DFT results

Formula, Space group, System, Method, Remark, Result
PbTiS₂, #166, -, r²SCAN, -, V/N 22.4 Å3/atom
La₂Sc₄Si₃O₂, #139, -, r²SCAN, -, V/N 19.9 Å3/atom
CsLuMg₆S₈, #166, -, HSE, -, heat of formation -1.66 eV per atom
EuNi₂Ga, #194, -, HSE, -, density of electronic states g(E) within roughly 0.2 eV on either side of the Fermi level 0.457 states/eV per atom; electron spin polarization in an energy window around EF 7.11 %; modulus of rigidity (Hill average) 26.09 GPa; modulus of elasticity (Hill average) 69.17 GPa; C11 148.6 GPa; C12 75.17 GPa
TlSbBr₆, #12, -, GGA-PBEsol, -, lowest zone-centre optic mode frequency (negative when imaginary) 19.93 cm^-1
K₂Cu₂NpS₄, #12, -, r²SCAN, -, conduction-band effective mass along a 2.5 m0; me*[010] 3.5 m0; effective mass of electrons along the ab-plane normal 19 m0
Pt5Ge2, C2/c, -, r²SCAN, -, 46 component of the elastic stiffness tensor in Voigt notation -5.1 GPa
Sr₇ZnAl₁₆Si₁₆O₆₄, #1, -, r²SCAN, -, V/N 13.6 Å3/atom
Ba₂HoCu₃O₇, #47, -, r²SCAN, -, zz component of the Ba electric-field-gradient tensor in its principal axis system 10.7 ×10²¹ V/m²; EFG asymmetry parameter η at the Ba site 0.94; modulus of the barium nuclear quadrupole coupling e²Qq/h 61.0 MHz; highest ν_NQR(Ba) 34.7 MHz
Mg2Rh3In2, R-3m, -, r²SCAN, -, optical absorption per unit volume of a small spherical particle in water between 400 and 700 nm 26 μm²/μm³; optical absorption per unit volume of a small spherical particle in water between 700 and 1350 nm 6.0 μm²/μm³
CuAlCr₄Se₈, #216, -, r²SCAN, -, magnetic moment 0.86 Bohr magnetons per atom
Li₂BaGeO₄, #121, -, PBEsol+D3(BJ), -, heat of formation -2.44 eV per atom
Mg₉GaSn₂, #123, -, r²SCAN, -, V/N 21.5 Å3/atom
HfGeO₄, #18, "(001)-oriented surface, 11.0 Å film", sX-LDA, -, valence band maximum below the vacuum level 5.48 eV
Pd₈In₂Bi, #123, -, r²SCAN, -, palladium 4d density of states at the Fermi energy per eV per palladium atom 0.17; indium 5s density of states at the Fermi energy per eV per indium atom 0.11; indium 5p density of states at the Fermi energy per eV per indium atom 0.13; bismuth 6s density of states at the Fermi energy per eV per bismuth atom 0.027; bismuth 6p density of states at the Fermi energy per eV per bismuth atom 0.33
CuPtTaO6, P42nm, -, r²SCAN, -, hole effective mass in the ab plane 2.6 m0
Y5Cu2Bi, I4/mcm, -, r²SCAN, -, yttrium 4d density of states at the Fermi energy per eV per yttrium atom 1.12; copper 3d density of states at the Fermi energy per eV per copper atom 0.10; bismuth 6s density of states at the Fermi energy per eV per bismuth atom 0.014; bismuth 6p density of states at the Fermi energy per eV per bismuth atom 0.17
BiInTe₃, #11, -, r2SCAN+rVV10, -, mh* along b 0.28 m0; a-axis hole effective mass 3.7 m0; effective mass of holes in the c direction 30 m0
BaSrBiTaO₆, #146, -, r2SCANh, -, theoretical VBM–CBM gap 3.69 eV
Cd₃In₂S₆, #8, -, r2SCAN+rVV10, -, theoretical VBM–CBM gap 1.60 eV
Sr₇Ir₄O₁₉, #2, -, r²SCAN, -, theoretical Eg^dir 0.78 eV; theoretical electronic band gap Eg with SOC included 0.58 eV
olivine-type CaMgGeO₄, -, at 300 K, r²SCAN, -, upper cut-off frequency enclosing 50% of the integrated spectral thermal conductivity κ(ω) for 100 nm grains 88 cm^-1; upper cut-off frequency enclosing 90% of the integrated spectral thermal conductivity κ(ω) for 100 nm grains 215 cm^-1
Bi2WO7, I4mm, -, r2SCAN+rVV10, -, calculated density 7.14 g/cm3; energy above the convex hull of competing phases 309 meV/atom; cohesive energy 4.75 eV per atom; N(EF) 0.08 per eV per atom
CuBe3AlO5, P63mc, (20-21) surface, r²SCAN, may be polar, γ_surf 1.53 J m⁻²
Zn₃As₂, #137, -, r2SCAN shifted to the HSE06 gap, -, long-wavelength refractive index 3.62; high-frequency dielectric constant 13.1; n(589 nm) 4.72; optical anisotropy Δn in the long-wavelength limit 0.016; optical birefringence at 589 nm 0.089; direct absorption edge (α = 1 μm⁻¹) 1.16 eV
AgAlO₂, #194, O vacancy, HSE, further charges may be stable, E(+1/+2) - E_VBM 1.11 eV; E_CBM - E(+1/+2) 1.74 eV; E(0/+1) - E_VBM 1.62 eV; E_CBM - E(0/+1) 1.23 eV
PrCdGa, P-62m, -, r²SCAN, -, average Bader charge of Pr 1.35 e; average Bader charge of Cd -0.34 e; average Bader charge of Ga -1.01 e
AuIn2, Fm-3m, "+1.5% uniaxial strain along [111], other dimensions held", PET-MAD-S 1.6 (machine-learned potential), -, strain energy Es 1.340 meV/atom; tension-positive uniaxial stress 1.194 GPa
wurtzite-stannite Cu₂HgGeS₄, -, -, r²SCAN, -, 44 component of the elastic stiffness tensor in Voigt notation 24.6 GPa; 55 component of the elastic stiffness tensor in Voigt notation 25.7 GPa; 66 component of the elastic stiffness tensor in Voigt notation 26.6 GPa
Y10NiAl3, P63/mmc, -, r²SCAN, -, 11 component of the elastic stiffness tensor in Voigt notation 88.2 GPa; 12 component of the elastic stiffness tensor in Voigt notation 31.2 GPa; 13 component of the elastic stiffness tensor in Voigt notation 37.0 GPa; 33 component of the elastic stiffness tensor in Voigt notation 104 GPa; 44 component of the elastic stiffness tensor in Voigt notation 29.7 GPa
YMn₃Ga₉, #12, "+3% uniaxial strain along [001], other dimensions held", r²SCAN, -, magnetic moment 0.70 Bohr magnetons per atom
In₄Ga₃AlAs₈, #115, on the lattice of In4Ga3AlSb8, GGA-PBEsol, -, power reflection coefficient at 589 nm 41.06 %; n(589 nm) 3.257; Im(ñ) at 193 nm 1.945